Calculated properties

DFT-r2SCAN gives LaSc4 (I4/m) an E_hull of 117 meV/atom, an atomization energy per atom of 3.89 eV per atom, a density of states at the Fermi level of 1.52 per eV per atom, a γ_band of 17.90 mJ/(mol K²) and a volumetric mass density of 3.91 g/cc.

DFT-r2SCAN gives Pd13Sb2 (P-1) an E_hull of 0.0 meV/atom, an atomization energy per atom of 4.15 eV per atom, a density of states at the Fermi level of 0.57 per eV per atom, a γ_band of 20.2 mJ/(mol K²), a volumetric mass density of 11.61 g/cc and an energy of formation including the spin-orbit interaction of -0.252 eV per atom.

DFT-r2SCAN gives Na2RhO3 (C2/m) an E_hull of 0.0 meV/atom, an atomization energy per atom of 4.09 eV per atom, a density of states at the Fermi level of 0.14 per eV per atom, a γ_band of 1.92 mJ/(mol K²) and a volumetric mass density of 4.93 g/cc.

DFT-r2SCAN gives Nb2VB4 (Immm) an E_hull of 73 meV/atom, an atomization energy per atom of 6.82 eV per atom, a density of states at the Fermi level of 0.37 per eV per atom, a γ_band of 6.09 mJ/(mol K²) and a volumetric mass density of 6.71 g/cc.